[AM05] ordered Na₂Se₀.₅S₀.₅ (P4/mmm): conventional cell volume (6 atoms) = 151.2 Å³
[MACE-MPA-0 (machine-learned potential)] ordered CuTe₀.₅S₀.₅ (Cmc2₁): volume of the conventional unit cell (16 atoms) = 349.9 Å³
[DFT-PBE] 8H-SZn: unit cell volume = 323.0 Å³, number of atoms in the cell = 16
[DFT-HSE06] IrMn (P4/mmm): unit-cell volume = 28.93 Å³, number of atoms in the cell = 2
[PET-MAD-S 1.6 (machine-learned potential)] HfPdCu (I4mm): volume of the unit cell = 95.77 Å³, number of formula units Z = 2
[DFT-PBE] HfO₆Sr₂Zr (Fm-3m): volume of the conventional unit cell = 576.5 Å³, number of formula units Z = 4
[DFT-r2SCAN] argyrodite ClLi₆O₅P: cell volume V = 552.8 Å³, number of atoms in the cell = 52
[BEEF-vdW] Mn₄PdPt₃ (I4/mmm): volume of the conventional unit cell = 242.1 Å³, number of atoms in the cell = 16
[DFT-PBEsol] hcp Re (P6₃/mmc): unit cell volume = 29.11 Å³, number of atoms in the cell = 2, volume per atom = 14.55 Å³
[DFT-r2SCAN] CaO₆SnTi₂ (Pmm2): cell volume (Z = 1) = 131.9 Å³, volume per atom = 13.19 Å³
[PET-OMAD-S (machine-learned potential)] Pb₄SSeTe₂ (Imm2): cell volume = 974.8 Å³, number of formula units Z = 4
[AFQMC] fluorite-type F₂Sr: unit cell volume (Z = 4) = 193.9 Å³
[DFT-r2SCAN] GeNi₃Si₂ (Pmm2): unit cell volume = 142.7 Å³, number of atoms in the cell = 12
[DFT-r2SCAN] antiperovskite InMn₃N: volume of the conventional unit cell = 68.75 Å³, number of atoms in the cell = 5
[DFT-r2SCAN] Se₃SnTeZn₃ (R3m): unit cell volume (hexagonal axes) = 658.0 Å³, number of atoms in the cell = 24, volume per atom = 27.42 Å³
[PET-OMat-S (machine-learned potential)] Cu₄PdZr (F-43m): unit cell volume = 330.7 Å³, number of atoms in the cell = 24
[r2SCAN+rVV10] NaPo (P6₃/mmc): unit cell volume (Z = 2) = 137.9 Å³
[DFT-PBEsol] BN (F-43m): unit cell volume (Z = 4) = 46.88 Å³, volume per atom = 5.860 Å³
[DFT-PBEsol] FePdSi₄ (R-3m): cell volume V (hexagonal axes) = 253.2 Å³, number of formula units Z = 3
[optB88-vdW] CaLaNi2Si4 (Amm2): conventional cell volume = 285.0 Å³, number of formula units Z = 2
[DFT (LDA)] CSi₃ (P3m1): unit cell volume = 56.50 Å³, number of formula units Z = 1
[MACE-MPA-0 (machine-learned potential)] MgO₈Sb₄ (P-1): cell volume (13 atoms) = 194.8 Å³
[DFT-HSE06] CaMg₁₅O₁₆ (Cmmm): unit cell volume (Z = 2) = 613.1 Å³, volume per atom = 9.580 Å³
[GAM] InLu₂ (P6₃/mmc): volume of the conventional unit cell = 167.4 Å³, number of formula units Z = 2